1. Ca2InCrO5 [Ima2]: PBE+U volume of the conventional unit cell 520.2 Å³, number of formula units Z 4, volume per atom 14.45 Å³
2. ScNbO4 [P21212]: SevenNet-0 (machine-learned potential) unit cell volume (Z = 2) 145.1 Å³